Task: estimate the revPBE result for Nb3Mo3PtAl (R3).
Answer: unit cell volume (hexagonal axes, 24 atoms) 398.2 Å³

Q: What does r2SCANh give for Ca1 Pb2 Sr1 Te4 (P2/m)?
A: The unit cell volume is 281.1 Å³ and the number of atoms in the cell is 8.

Task: estimate the r2SCAN+SOC result for Cd6 F1 N1 Si1 Sn1 (F-43m).
Answer: unit cell volume 803.3 Å³, number of formula units Z 4 and volume per atom 20.08 Å³

Task: estimate the HSE06 result for Ca1 O10 Sr1 Te2 Zn2 (C2).
Answer: unit-cell volume 428.0 Å³, number of formula units Z 2 and volume per atom 13.38 Å³

Q: What does LDA give for InGaAl2Sb4 (Amm2)?
A: The unit cell volume is 472.2 Å³, the number of formula units Z is 2 and the volume per atom is 29.51 Å³.

Task: estimate the HSE06 result for Ba1 Ca2 F1 O4 Sc1 (I4/mcm).
Answer: unit cell volume (36 atoms) 524.6 Å³

Task: estimate the MACE-MPA-0 (machine-learned potential) result for Cu3 Ni1 Rh1 Ta1 (R3m).
Answer: volume of the unit cell (hexagonal axes, 18 atoms) 228.3 Å³ and volume per atom 12.69 Å³

Q: What does r2SCAN+rVV10 give for I4 Ta1 (Cmc2₁)?
A: The unit cell volume is 1443 Å³ and the number of formula units Z is 8.

Q: What does PBE give for Ga1 In1 N4 Sc2 (P-42m)?
A: The unit cell volume is 114.0 Å³ and the number of formula units Z is 1.

Task: estimate the r2SCAN result for Ra2ZnMoO6 (Fm-3m).
Answer: unit cell volume 557.6 Å³, number of atoms in the cell 40 and volume per atom 13.94 Å³

Q: What does SevenNet-0 (machine-learned potential) give for F4 Zr1 (Fdd2) (remark: doubtful: it relaxed to a cell whose proportions differ from the given one's by over 8%)?
A: The unit cell volume is 661.3 Å³, the number of atoms in the cell is 40 and the volume per atom is 16.53 Å³.

Q: What does PBEsol give for Ag2 Ir1 Mg6 (P-3m1)?
A: The cell volume is 162.8 Å³ and the number of atoms in the cell is 9.

Q: What does r2SCAN give for B3 Fr1 H12 Sr1 (P2₁2₁2)?
A: The unit-cell volume is 399.2 Å³ and the number of atoms in the cell is 34.

Task: estimate the SG4 result for AgZnNbO4 (I-4).
Answer: cell volume V (Z = 2) 228.1 Å³

Q: What does r2SCAN+rVV10 give for NaIO₃·H₂O (P1)?
A: The unit cell volume is 95.76 Å³, the number of formula units Z is 1 and the volume per atom is 11.97 Å³.

Task: estimate the r2SCAN result for Ag1 Pd1 Zr4 (P4/mmm).
Answer: unit cell volume 124.0 Å³ and number of formula units Z 1